When ZrMoTe8 in P422, No. 89 is calculated with PBE, the unit cell volume (Z = 1) is 312.5 Å³.
We ran r2SCAN+rVV10 on ilmenite-type MnGeO3 in R-3 and found that its cell volume V (hexagonal axes, 30 atoms) is 309.6 Å³ and its volume per atom is 10.32 Å³.
When Ti3AlN in Pm-3m, No. 221 is calculated with LAK, the unit-cell volume (Z = 1) is 71.51 Å³.
When RbLiO in Cmce, No. 64 is calculated with r2SCAN+U, the volume of the conventional unit cell is 391.7 Å³ and the number of atoms in the cell is 24.
When Tl4Nd3DyS8 in R-3m is calculated with r2SCAN+rVV10, the volume of the unit cell (hexagonal axes) is 1302 Å³ and the number of atoms in the cell is 48.
When NbW in Cmm2, No. 35 is calculated with r2SCAN, the unit cell volume is 201.6 Å³ and the number of atoms in the cell is 12.
When MgCd4O5 in Cm, No. 8 is calculated with PET-OMAD-S+D3(BJ) (machine-learned potential), the cell volume V is 298.1 Å³ and the number of formula units Z is 2.
We ran PBEsol on Sr3Mg2As4 in C2/m and found that its conventional cell volume is 464.7 Å³ and its number of atoms in the cell is 18.
We ran r2SCAN on Pd2ThS4 in I41/a and found that its conventional cell volume is 567.0 Å³, its number of atoms in the cell is 28 and its volume per atom is 20.25 Å³.
When cubic BaTiO3 is calculated with HISS, the volume of the conventional unit cell is 62.24 Å³ and the number of atoms in the cell is 5.
When Ti3S4SeTe in P3m1, No. 156 is calculated with r2SCAN+D3(BJ), the conventional cell volume is 186.1 Å³ and the number of formula units Z is 1.
We ran r2SCAN on Cs3SO4H in P-43m, No. 215 and found that its unit cell volume (Z = 1) is 213.6 Å³.